Simulation summary

formula  space group  system  method  remark  result
AlSrSiN$_3$  P2$_1$  -  HSE06 hybrid DFT  -  theoretical band-gap energy 4.61 eV
Cd$_3$As$_2$O$_8$  P$\bar{1}$  -  r2SCAN meta-GGA  -  r²SCAN bandgap excluding SOC 2.19 eV
SrFeF4  C2/c  -  r2SCAN+U  -  local magnetic moment on Fe 3.45 Bohr magnetons
(012)-oriented MoTa$_2$Ti$_3$B$_4$ surface  P2/m  -  r2SCAN meta-GGA  on (012), with the saddle 1.06 eV below the gas  r2SCAN activation energy for H$_2$O dissociation from the gas phase 0.00 eV
CuCoNiS₄  Imma, No. 74  neutral Cu monovacancy, 28 atoms/cell  DFT-LDA  -  density of states within about 0.4 eV of the Fermi energy 0.513 states/eV per atom
RhTaGe  Pnma  -  r2SCAN meta-GGA  -  interband ε$_2$ averaged over 800–2500 nm 37
Ti$_3$O$_7$H$_2$  C2/m  holes in the valence band  HSE06 + SOC  The holes are so heavy that they may hop rather than move in bands, which the calculation assumes  thermopower at 600 K for a doping level of 1e+18 cm⁻³ 837 μV K⁻¹; thermopower at 600 K for a doping level of 1e+19 cm⁻³ 639 μV K⁻¹; thermopower at 600 K for a doping level of 1e+20 cm⁻³ 440 μV K⁻¹; thermopower at 600 K for a doping level of 1e+21 cm⁻³ 242 μV K⁻¹
Bi$_2$Te$_3$  R3m  -  r2SCAN+rVV10  -  phonon free energy F$_{ph}$(50 K) 13 meV/atom; phonon free energy F$_{ph}$(100 K) 3 meV/atom; phonon free energy F$_{ph}$(200 K) -32 meV/atom; phonon free energy F$_{ph}$(298 K) -78 meV/atom; phonon free energy F$_{ph}$(600 K) -267 meV/atom; phonon free energy F$_{ph}$(1000 K) -578 meV/atom
C$_4$H$_5$F$_2$NO$_2$  P2$_1$/c  at 1.5 GPa  HSE06+D3(BJ)  -  conduction-band effective mass 2.43 m_0
ordered Hg$_{0.25}$Zn$_{0.75}$S  P$\bar{4}$3m  -  r2SCAN meta-GGA  signs depend on the cell's orientation  SHG tensor component d$_{14}$ 20.5 pm/V
Li$_2$SiF$_6$  P321  -  HSE06 hybrid DFT  doubtful  orientationally averaged effective hole mass (harmonic average) 4.612 m_0
ZrSi2CGe2  Imm2  -1.5% biaxial strain in the (100) plane  HISS  doubtful  E(ε) − E(0) 6.801 meV/atom
Pt$_2$PdCaO$_6$  Cmmm  -  r2SCAN meta-GGA  -  ε$_{inf}$ 8.98; ionic dielectric constant 3.93; refractive index (RI) 3.00; refractive index anisotropy (Δn) 0.219; reflectance in the transparent region below the gap 0.250; electronic part of the polarisability (α$_{el}$) 20.5 Å³ per formula unit
TiCs$_2$F$_4$Cl$_2$  C2/m  -1.6% (001) biaxial strain  DFT (PBEsol)  -  static k value 5.9
MgMn4Cr2O12  C2  -  r2SCAN+U+rVV10  -  nearest-neighbour bond length d(Mn–O) 1.87 Å; nearest-neighbour bond length d(Cr–O) 1.93 Å; nearest-neighbour bond length d(Mg–O) 2.15 Å
Bi$_3$Te  Pmmn  -  r2SCAN+rVV10  -  mean Bader effective charge Q$_B$ of Bi 0.15 e; mean Bader effective charge Q$_B$ of Te -0.44 e
K6Si2O7  P21/c  Si vacancy  r2SCAN with HSE06 band edges  -  zero-phonon transition energy for hole capture by the q = -1 defect 3.01 eV; classical barrier height E$_b$ for nonradiative h⁺ capture at q = -1 0.03 eV
Ba2H3Br  P-3m1  -  r2SCAN + SOC  -  bandgap (r2SCAN, SOC included) 2.65 eV
MnNaS$_2$  Pmn2$_1$  -  r2SCAN shifted to the HSE06 gap  -  refractive index in the long-wavelength limit 2.65; ε$_{inf}$ 7.02; RI at 589 nm 3.08; long-wavelength refractive-index anisotropy 0.599; birefringence (λ = 589 nm) 1.174; optical absorption edge at 1 μm⁻¹ (direct transitions only) 1.57 eV
SnSbO$_2$I  I4mm  -  revTPSS  -  V/N 20.4 Å3/atom
KBH$_4$  R$\bar{3}$m  -  r2SCAN + SOC  -  energy separation of the spin-split valence bands 0.00 meV; spin-splitting parameter α of the valence band 0.00 eV Å; conduction band spin-splitting energy 0.00 meV; conduction-band spin-splitting coefficient α 0.00 eV Å
MgAgRb$_2$Cl$_5$  Cmc2$_1$  -  r2SCAN+rVV10  -  mean Bader effective charge Q$_B$ of Rb 0.86 e; mean Bader effective charge Q$_B$ of Ag 0.54 e; mean Bader effective charge Q$_B$ of Mg 1.74 e; mean Bader effective charge Q$_B$ of Cl -0.80 e
C$_{16}$H$_{15}$N$_3$O$_5$  P$\bar{1}$  -  r2SCAN + SOC  -  energy separation of the spin-split valence bands 0.00 meV; spin-splitting parameter α of the valence band 0.00 eV Å; conduction band spin-splitting energy 0.00 meV; conduction-band spin-splitting coefficient α 0.00 eV Å
Pt2Rh  P-3m1  -  r2SCAN+SOC  -  density of states within about 0.2 eV of the Fermi energy 1.689 states/eV per atom; ⟨v$_F$⟩ 3.494 10⁵ m/s